DFT results

At the r2SCAN meta-GGA level, Nb₂VPd₉ (space group P4/mmm) shows a volume of the unit cell (12 atoms) of 182.4 Å³.
According to r²SCAN-L, ordered Ga₁.₇₅Al₀.₂₅NP (space group P3m1) has a volume of the unit cell (16 atoms) of 248.6 Å³.
At the MACE-MPA-0 (machine-learned potential) level, Ta₃Nb₃Ir₂ (space group R32) shows a volume of the unit cell (hexagonal axes) of 412.6 Å³ and a number of formula units Z of 3.
At the SevenNet-l3i5 (machine-learned potential) level, Nb₂CoRh (space group C2/m) shows a volume of the unit cell of 245.1 Å³ and a number of formula units Z of 4.
At the MACE-MPA-0+D3(BJ) (machine-learned potential) level, SrMgO₂ (space group P4/nmm) shows a volume of the unit cell (Z = 2) of 110.5 Å³.
According to r2SCAN meta-GGA, CsAuCaTe2 (space group Cmme) has a volume of the unit cell of 805.7 Å³ and a number of atoms in the cell of 20.
At the r²SCAN+D3(BJ) level, SiSSe (space group Pmm2) shows a volume of the unit cell (3 atoms) of 68.36 Å³.
At the DFT (PBE) level, orthorhombic perovskite yttrium scandate shows a volume of the unit cell (20 atoms) of 250.3 Å³ and a volume per atom of 12.52 Å³.
According to r2SCAN meta-GGA, Ag24CuSb7O32 (space group P1) has a volume of the unit cell (64 atoms) of 875.5 Å³.
At the DFT (PBE) level, ZnGa2 (space group I4/mcm) shows a volume of the unit cell (12 atoms) of 215.6 Å³ and a volume per atom of 17.97 Å³.
At the optB88-vdW level, PbSn₃Se₄ (space group Cmmm) shows a volume of the unit cell (Z = 2) of 452.0 Å³.
According to r²SCAN+SOC, TaAg₂ (space group Cmcm) has a volume of the unit cell of 206.5 Å³ and a number of formula units Z of 4.